Simulation summary

At the r²SCAN level, europium thiosilicate (Eu2SiS4) in P21, No. 4 shows an electron mass (at 4° from c) of 0.44 m_e, an electron mass (along b) of 0.86 m_e and an electron mass (at 4° from the normal to the bc plane) of 1.3 m_e.
According to r²SCAN, RbLa2Ti2NbO10 in P4mm, No. 99 has a hole mass (in the ab plane) of 2.6 m_e and a hole mass (along c) of 28 m_e.
At the r²SCAN level, Ba2Au4ZnSn3 in P-4m2, No. 115 shows a unscreened plasma energy of free electrons of 4.44 eV, a least unscreened plasma energy over polarisations of 3.76 eV, a lowest plasmon of 10.71 eV, a plasmonic quality −ε1/ε2 at 633 nm of 0.24, a sunlight absorbed by an opaque piece of 40 % and a daylight through a 10 nm film of 26 %.
At the r2SCAN+rVV10 level, SrSnTe3 in Pnma, No. 62 shows a plasma frequency of 2.06 eV, a rms Fermi velocity of 4.28 ×10⁵ m/s, a resistivity times mean free path of 52.7 ×10⁻¹⁶ Ω m², a lowest plasma frequency of 1.20 eV, a highest plasma frequency of 2.97 eV and a resistivity times mean free path along best axis of 26.4 ×10⁻¹⁶ Ω m².
According to r2SCAN shifted to the HSE06 gap, ScSbO3 in R3m, No. 160 has a refractive index at long wavelengths of 2.07, an electronic permittivity of 4.29, a refractive index at 589 nm of 2.13, a birefringence at long wavelengths of 0.086, a birefringence at 589 nm of 0.103 and a Abbe number of 26.
According to r²SCAN, Sc2Pd7Au3 in Fmmm has a states at the Fermi level of 0.31 per eV per atom.
At the HSE06 level, ordered Ca2CdAs0.5P0.5Sb in Cm, No. 8 shows a theoretical band gap of 1.37 eV.
At the r2SCAN and r2SCAN+rVV10 level, LiBrO4·3H2O in P63mc, No. 186 shows a largest Pockels coefficient of 1.85 pm/V, a largest n3r of 6.65 pm/V and a largest n3r over the permittivity along the field of 1.24 pm/V.